Simulation summary

Calculations on GaGeSe [R-3m] with HSE06 + spin-orbit coupling yield a undoped Seebeck coefficient (a, 600 K) of -442 μV/K, a undoped Seebeck coefficient (a, 900 K) of -304 μV/K, a undoped Seebeck coefficient (c, 600 K) of -347 μV/K and a undoped Seebeck coefficient (c, 900 K) of -253 μV/K.
Calculations on Ca<sub>2</sub>Cu<sub>3</sub>Al [P6<sub>3</sub>/mmc, hexagonal] with r2SCAN yield an electrons per atom (filled shells, Cu 3d) of 9.8, a band centre from the Fermi level (filled shells, Cu 3d) of -3.00 eV, an electrons per atom (filled shells, Al 3p) of 3.3 and a band centre from the Fermi level (filled shells, Al 3p) of -2.16 eV.
With HSE06, we obtain for CsK(SH)<sub>2</sub> [Pm, monoclinic] a theoretical band gap of 4.20 eV.
With r2SCAN + spin-orbit coupling, we obtain for ZrSiS [P4/nmm] (remark: The undoped crystal's own electrons and holes change the coefficient by 10 μV/K or more up to 10²⁰ per cm³ at 300 K, up to 10²¹ at 600 K and up to 10²¹ at 900 K, and the second set's often at heavier doping and lower temperature too. Those values hang on the overlap, and on giving electrons and holes the same relaxation time. r2SCAN can close a real gap) a undoped conductivity over relaxation time (300 K) of 100 ×10¹⁸ per Ω m s, a undoped conductivity over relaxation time (600 K) of 130 ×10¹⁸ per Ω m s and a undoped conductivity over relaxation time (900 K) of 170 ×10¹⁸ per Ω m s.
Calculations on SnO(SO<sub>4</sub>) [C2/c, monoclinic] with r2SCAN yield a highest polar longitudinal frequency of 1235 cm-1.
Calculations on Fe<sub>2</sub>Ni<sub>9</sub>Zn [P4/mmm, tetragonal] with r2SCAN yield a shear modulus of 99.7 GPa, a Young's modulus of 257 GPa, a Poisson ratio of 0.29, a density of 8.97 g/cm³, a hydrostatic bulk modulus of 204 GPa and a universal anisotropy index of 1.0.
With r2SCAN+rVV10, we obtain for monolayer MoTe<sub>2</sub> supported on Co (0001) a unrelaxed work of separation of 1.21 J/m², a spacing of 2.50 Å, a work function of the contact of 5.15 eV and a change of vacuum level on adding the sheet of -0.883 eV.
With r2SCAN with HSE06's shift, we obtain for a-Si<sub>0.23</sub>Se<sub>0.77</sub> (remark: a learned potential made the glass; this method failed a lab check: Tauc gap, between like materials) a theoretical Tauc gap of 1.865 eV.
With r2SCAN, we obtain for Mg<sub>4</sub>RuIrSi<sub>2</sub> [P-6m2, hexagonal] a resistivity times mean free path along worst axis of 45.1 ×10⁻¹⁶ Ω m².
Calculations on Ge<sub>3</sub>Sb<sub>2</sub>O<sub>9</sub> [P6<sub>3</sub>/m, hexagonal] with r2SCAN yield a bulk modulus of 35 GPa.
With r2SCAN, we obtain for strontium selenogallate [Cccm, orthorhombic] a band gap's slope at 300 K of -0.46 meV/K, a band gap's zero point shift of -93 meV, a band gap's shift at 300 K of -190 meV, a band gap's change from 0 to 300 K of -97 meV and a mean electronic permittivity of 5.80.
Calculations on a film of SrWO<sub>4</sub> (001) on Cu<sub>3</sub>VSe<sub>4</sub> (110), coincidence cell 2 with r2SCAN+rVV10 yield a work of separation of 0.475 J/m², a shortest distance across of 1.92 Å and an interface dipole of -0.650 eV.
With r2SCAN+rVV10, we obtain for C8H18Cl2Cu2S2 [P21/c] a bulk modulus of 28 GPa.
Calculations on Ca-site La in Ca<sub>4</sub>TiN<sub>4</sub> [P-1, triclinic] (site 2i at 0.26 0.77 0.52) with r2SCAN with HSE06 band edges (remark: further charges may be stable) yield an emission width at 300 K (hole capture at charge 0) of 0.44 eV.
Calculations on Co<sub>4</sub>VN<sub>5</sub> [I-4, tetragonal] with r2SCAN yield a density of 5.82 g/cm³, an energy above competing phases of 105 meV/atom, a cohesive energy of 4.90 eV/atom and a states at Fermi level of 0.46 per eV per atom.
Calculations on B-site Ge in boron nitride [F-43m, cubic] with r2SCAN with HSE06 band edges (remark: further charges may be stable) yield a unpaired electrons (charge +1) of 0.00 and a unpaired electrons (charge 0) of 1.